Calculated properties

r2SCAN gives orthorhombic BaGdO<sub>3</sub> (Imma, no. 74) an O 2p electron count per atom (filled states) of 4.9 and a normalized first moment of the occupied O 2p projected density of states about E<sub>F</sub> of -1.55 eV.
r2SCAN gives orthorhombic AlLaY<sub>2</sub> (Amm2, no. 38) an Al 3p electron count per atom (filled states) of 2.3 and a normalized first moment of the occupied Al 3p projected density of states about E<sub>F</sub> of -1.61 eV.
r2SCAN gives monoclinic AlH<sub>7</sub>Ra<sub>2</sub> (C2/c, no. 15) an Al 3p electron count per atom (filled states) of 2.2, a centre of gravity of the occupied Al 3p states with respect to the top of the valence band of -2.54 eV, a H 1s electron count per atom (filled states) of 1.4 and a centre of gravity of the occupied H 1s states with respect to the top of the valence band of -1.70 eV.
r2SCAN+rVV10 predicts that tetragonal Cl<sub>11</sub>Pa<sub>2</sub>Sr (I4/mcm, no. 140) has a Pa 6d electron count per atom (filled states) of 2.3, a Pa 5f electron count per atom (filled states) of 1.7, a normalized first moment of the occupied Pa 5f projected density of states about E<sub>F</sub> of -2.57 eV, a Cl 3p electron count per atom (filled states) of 5.3 and a normalized first moment of the occupied Cl 3p projected density of states about E<sub>F</sub> of -3.79 eV.
r2SCAN predicts that orthorhombic GaInZnZr (Pmmm, no. 47) has an In 5p electron count per atom (filled states) of 2.3, a normalized first moment of the occupied In 5p projected density of states about E<sub>F</sub> of -3.91 eV, a Ga 4s electron count per atom (filled states) of 1.2, a normalized first moment of the occupied Ga 4s projected density of states about E<sub>F</sub> of -6.85 eV, a Ga 4p electron count per atom (filled states) of 2.4 and a normalized first moment of the occupied Ga 4p projected density of states about E<sub>F</sub> of -3.56 eV.
r2SCAN+U predicts that monoclinic AsCCoNa<sub>3</sub>O<sub>7</sub> (P2<sub>1</sub>, no. 4) has an As 4p electron count per atom (filled states) of 1.2, a centre of gravity of the occupied As 4p states with respect to the top of the valence band of -5.19 eV, an O 2p electron count per atom (filled states) of 5.0 and a centre of gravity of the occupied O 2p states with respect to the top of the valence band of -3.15 eV.
r2SCAN gives tetragonal MoPd<sub>4</sub>V (P4/mmm, no. 123) a V 3d electron count per atom (filled states) of 3.8, a normalized first moment of the occupied V 3d projected density of states about E<sub>F</sub> of -1.88 eV, a Mo 4d electron count per atom (filled states) of 5.1, a normalized first moment of the occupied Mo 4d projected density of states about E<sub>F</sub> of -2.76 eV, a Pd 4d electron count per atom (filled states) of 9.2 and a normalized first moment of the occupied Pd 4d projected density of states about E<sub>F</sub> of -3.33 eV.
r2SCAN+U predicts that Li5Mn3O8 (P1) has a Mn 3d electron count per atom (filled states) of 4.8, a centre of gravity of the occupied Mn 3d states with respect to the top of the valence band of -4.68 eV, an O 2p electron count per atom (filled states) of 5.1 and a centre of gravity of the occupied O 2p states with respect to the top of the valence band of -3.80 eV.